Simulation summary

* α-Sr$_{2}$VO$_{4}$: TM (remark: other calculations of this phase find no net moment) total magnetization per formula unit 0.96 Bohr magnetons
* SmPdSn in P$\bar{6}$2m: DFT-PBE (remark: 4f moments left out) total magnetization per formula unit 0.00 Bohr magnetons
* alpha-tungsten silicide: DFT-r2SCAN total magnetization per formula unit 0.00 Bohr magnetons
* VFe in Pm$\bar{3}$m: DFT-r2SCAN (remark: doubtful) magnetic moment per formula unit 0.70 μB
* CaYV$_{2}$O$_{6}$ in Pc: r2SCAN+U total spin moment per formula unit 0.00 μB
* Cs$_{2}$CuBr$_{2}$Cl$_{2}$ in Cmce: r2SCAN+rVV10 net magnetic moment 1.00 μB/formula unit
* RaGdCuSe3 in Cmcm: r2SCAN+rVV10 total magnetic moment per formula unit 0.00 μB
* calcite-type AlBO3 in R-3c: DFT-r2SCAN net magnetic moment 0.00 μB per formula unit